Crystal & Space group & Functional & Result \\
\hline
HfTiSb & I4/mmm & r2SCAN+rVV10 & unit cell volume (Z = 4) 239.2 Å³ \\
ZrO2 & Pnma & DFT (r2SCAN) & unit cell volume (24 atoms) 323.8 Å³ \\
GaAl3O6 & R3 & SevenNet-0 (machine-learned potential) & unit cell volume (hexagonal axes) 271.9 Å³; number of formula units Z 3; volume per atom 9.064 Å³ \\
GeBi3SbTe7 & P3m1 & r2SCAN+rVV10 & unit cell volume 397.9 Å³; number of formula units Z 1 \\